Calculated properties

Compound	Symmetry	System	Theory	Result
Ba3Ti3O8	Cmcm	-	HSE06	highest magnetic moment on any atom 0.66 Bohr magnetons; saturation magnetization 0.00 T; magnetic energy difference ΔE = E_other − EFM (lowest-energy other order) -46 meV per magnetic atom
MgHgSeTe	Pmm2	on the lattice of CdHgSeTe	PBEsol	computed E_gap 0.33 eV
TiTaTe4	C2/m	-	r2SCAN+rVV10	electronic density of states at the Fermi level N(EF) 0.53 per eV per atom
monoclinic CaAl₄O₇ (monocalcium dialuminate)	C2/c	N(O) defect, at (0.19, 0.44, 0.08), Wyckoff 8f	r2SCAN with HSE06 band edges	zero-phonon line for electron capture in charge state 0 3.46 eV; reorganization energy for electron capture by the q = 0 defect 1.58 eV; avg. phonon energy (e⁻ capture at q = 0) 72 meV; lower bound on the Huang–Rhys factor S for electron capture in charge state 0 22.1; classical ΔEb for nonradiative electron capture at charge 0 0.56 eV; peak photon energy emitted if electron capture by the 0 charge state is radiative 1.88 eV
tetragonal ZrCuGe₂	P4/nmm	-	r2SCAN	PDOS(EF) of zirconium 4d orbitals per eV per atom of Zr 0.80; PDOS(EF) of copper 3d orbitals per eV per atom of Cu 0.14; PDOS(EF) of germanium 4s orbitals per eV per atom of Ge 0.019; PDOS(EF) of germanium 4p orbitals per eV per atom of Ge 0.26
tetragonal LaCoGeN	P4/nmm	-	r2SCAN	formation enthalpy -0.92 eV/atom
orthorhombic Ba₂GaSi	Amm2	-	r2SCAN	wavelength at the reflectance minimum 620 nm; reflectance at the dip minimum 39 %
orthorhombic Cu₂Ta₄O₁₁	C222₁	-	Boltzmann equation in the hybrid HSE06	κC/(κP + κC) at 300 K (phonon BTE, HSE06) 24.89 %; mean relative phonon linewidth at 300 K (HSE06) 2.7 %; κl,avg (HSE06, T = 300 K) 2.55 W/(m·K)